Calculated properties

We ran r2SCAN with HSE06 band edges on a Sn(Bi) center in Bi6SeO12 (No. 148) (in equilibrium with the host's decomposition products) and found that its energy of formation for net charge 0 with the electron chemical potential at the VBM is 1.61 eV and its energy of formation for net charge -1 with the electron chemical potential at the VBM is 4.52 eV. We ran r²SCAN on Zr2TiSnO8 (No. 3) and found that its energy above hull (E_hull) is 52 meV/atom, its cohesive energy is 6.62 eV/atom, its calculated density is 5.60 g/cm³ and its formation energy per atom including spin-orbit coupling is -3.116 eV/atom. When MnAl5 (No. 140) is calculated with r2SCAN+SOC, the magnetocrystalline anisotropy constant is -0.042 MJ/m³ and the E_MAE is -0.026 meV per magnetic atom. We ran r²SCAN on the interface between Ru2Si and Si(001), with interfacial In and found that its specific interface energy γi is -0.08 J/m^2.